Calculated properties

Within DFT (r2SCAN), Li2La6As7 (R-3) is found to have a magnetization M of 0.00 μB/atom.

Within rev-vdW-DF2, Th2RuI2 (P-3m1) is found to have a magnetization M of 0.00 μB/atom.

Within DFT-PBEsol, AsGeLaO6 (P312) is found to have a magnetization M of 0.00 μB/atom.

Within DFT (r2SCAN), L21 AsCo2Mn is found to have a magnetization M of 1.50 μB/atom.

beta-CCuNS (P6_3mc) was studied in DFT (r2SCAN), where its magnetization M equals 0.00 μB/atom.

Within DFT (r2SCAN), Co6MgP4 (I4/mmm) is found to have a magnetization M of 0.00 μB/atom.

H6Na2PdPt (Fm-3m) was studied in DFT (r2SCAN), where its magnetization M equals 0.00 μB/atom.

CaLa3Si4 (Amm2) was studied in DFT (r2SCAN), where its magnetization M equals 0.00 μB/atom.